[DFT (PBEsol)] Co₄MoTa₅ (space group P4/mmm, No. 123): unit-cell volume (10 atoms) = 143.0 Å³
[optB88-vdW] Ti₃ZrS₈ (space group R-3m, No. 166): volume of the unit cell (hexagonal axes) = 728.7 Å³, number of formula units Z = 3